First-principles data

Mg2InN (space group P63/mmc) (temperature: 300, mass of: In, mass: 24.3) was studied in Boltzmann equation in the hybrid HSE06, with In's mass set to 24.3 (remark: without scattering by electrons; metallic, and in good metals electrons carry most of the heat; the lattice part leaves out scattering by electrons, so may be too high), where its direction-averaged lattice thermal conductivity κ_lat at 300 K from the HSE06 phonon BTE with one element's atomic mass altered equals 7.10 W m-1 K-1, its lattice thermal conductivity along the most conductive direction at 300 K from the Boltzmann transport equation (HSE06, atomic mass of one element changed) equals 9.50 W m-1 K-1, its lowest directional κ_L at 300 K from the HSE06 phonon Boltzmann transport equation with one element's mass modified equals 2.31 W m-1 K-1, its phonon thermal conductivity anisotropy (highest/lowest direction) at 300 K from the Boltzmann equation in HSE06, with mass substitution on one element equals 4.12, its average κ_L without isotope scattering at 300 K (HSE06 BTE, one element's mass modified) equals 7.32 W m-1 K-1 and its a-axis lattice thermal conductivity at 300 K (BTE, HSE06, atomic mass of one element modified) equals 9.50 W m-1 K-1.